{"formula": "Ca2Sb2S5", "sg": "P21/c", "case": "hole-type charge carriers", "xc": "HSE06+SOC", "Seebeck coefficient α for a doping density of 1e+18/cm³ at 900 K [μV K⁻¹]": 618, "Seebeck coefficient α for a doping density of 1e+19/cm³ at 900 K [μV K⁻¹]": 420, "Seebeck coefficient α for a doping density of 1e+20/cm³ at 900 K [μV K⁻¹]": 229, "Seebeck coefficient α for a doping density of 1e+21/cm³ at 900 K [μV K⁻¹]": 82}
{"formula": "Y2FeRh2Ir2B4", "sg": "Fmmm", "xc": "DFT-r2SCAN", "Re(ε) at 633 nm": 8.2, "imaginary dielectric function ε2(633 nm)": 22}
{"formula": "epsilon-Ag3Sn", "xc": "SCAN", "electronic density of states near the Fermi level (within about 0.2 eV) [states/eV per atom]": 0.257}
{"formula": "thallium lead niobium oxide (Tl3PbNbO5)", "sg": "Cm", "xc": "DFT-HSE06", "remark": "without LO-TO splitting", "highest-frequency Γ mode without LO–TO splitting [cm-1]": 681}
{"formula": "TiSn3S5Se3", "sg": "R3m", "xc": "optB88-vdW", "remark": "doubtful: the gap is so narrow that the bands may be inverted", "conduction-band effective mass [m_0]": 0.29}
{"formula": "orthorhombic carnegieite NaAlSiO4", "case": "oxygen-site vacancy, on the 4a site, fractional coordinates 0.24, 0.35, 0.4", "xc": "r²SCAN with HSE06 band edges", "remark": "further charges may be stable", "trap level Et − Ev (2+/0) [eV]": 2.64, "trap depth Ec − Et (2+/0) [eV]": 3.88}
{"formula": "DyRh4B4", "sg": "P42/nmc", "xc": "DFT-r2SCAN", "maximum phonon frequency [cm-1]": 758, "centroid of the phonon DOS [cm-1]": 289, "Debye temperature from the mean phonon frequency [K]": 555, "maximum phonon gap width Δω_max [cm-1]": 147, "ZPVE [meV per atom]": 53.8, "specific heat at constant volume at 298 K [J/g·K]": 0.300}
{"formula": "C6H14O9", "sg": "C2/c", "xc": "r²SCAN+rVV10", "effective mass of electrons at an angle of 30° to [101] [m_0]": 3.9, "effective mass of electrons at an angle of 4° to [10−1] [m_0]": 7.4, "effective mass of electrons along the crystallographic b axis [m_0]": 9.3}